{"compound": "As1 Cd1 Sb1 Sn1", "space_group": "R3m", "method": "DFT-r2SCAN", "cell volume V (hexagonal axes) [Å³]": 380.0, "number of atoms in the cell": 12}
{"compound": "PbGeO4", "space_group": "Pnc2", "method": "MACE-MPA-0 (machine-learned potential)", "cell volume V (Z = 2) [Å³]": 144.6}
{"compound": "Hg3 S2 Te2 Zn1", "space_group": "P3m1", "method": "Stillinger-Weber (force field)", "cell volume V [Å³]": 222.0, "number of formula units Z": 1}
{"compound": "Ba2 Li3 Ni1 Si2", "space_group": "P3m1", "method": "DFT-r2SCAN", "cell volume V (Z = 1) [Å³]": 180.4, "volume per atom [Å³]": 22.55}
{"compound": "VNi", "space_group": "Pm-3m", "method": "BLYP", "cell volume V (Z = 1) [Å³]": 25.81}
{"compound": "Dy2 Ni7 Ti3", "space_group": "P-3m1", "method": "DFT-PBE", "cell volume V (12 atoms) [Å³]": 175.4, "volume per atom [Å³]": 14.62}
{"compound": "Al1 N4 Sc1 Y2", "space_group": "Cm", "method": "DFT-PBE", "cell volume V (16 atoms) [Å³]": 203.1, "volume per atom [Å³]": 12.69}
{"compound": "Ti3MoC4", "space_group": "I4/mmm", "method": "DFT-r2SCAN", "cell volume V [Å³]": 161.8, "number of formula units Z": 2}
{"compound": "C15 CaIr2", "method": "DFT-r2SCAN", "cell volume V (Z = 8) [Å³]": 426.4}
{"compound": "Ta1 W8", "space_group": "I4/mmm", "method": "EAM (force field)", "cell volume V [Å³]": 288.6, "number of atoms in the cell": 18, "volume per atom [Å³]": 16.03}
{"compound": "half-Heusler ScPdSb", "space_group": "F-43m", "method": "mBEEF", "cell volume V (12 atoms) [Å³]": 252.1}
{"compound": "γ'-MoC", "space_group": "P63/mmc", "method": "DFT-r2SCAN", "cell volume V [Å³]": 83.33, "number of atoms in the cell": 8, "volume per atom [Å³]": 10.42}
{"compound": "Ag2 Ga1 In1 Te4", "space_group": "I-4", "method": "HSE06+D3", "cell volume V [Å³]": 492.2, "number of formula units Z": 2, "volume per atom [Å³]": 30.76}
{"compound": "Al3 As4 Ga2 In5 Sb6", "space_group": "Pm", "method": "DFT-r2SCAN", "cell volume V [Å³]": 588.1, "number of formula units Z": 1}
{"compound": "Ga5 Mg3 Sr4", "space_group": "P63/mmc", "method": "r2SCAN+rVV10", "cell volume V [Å³]": 603.6, "number of atoms in the cell": 24, "volume per atom [Å³]": 25.15}
{"compound": "ScB5As6", "space_group": "Amm2", "method": "GFN1-xTB (tight binding)", "cell volume V [Å³]": 321.8, "number of atoms in the cell": 24}